DFT results

* Lu6WO12 [R-3], F on O's site, site 18f at 0.03 0.22 0.4: r2SCAN with HSE06 band edges unpaired electrons (charge +1) 0.00, unpaired electrons (charge 0) 1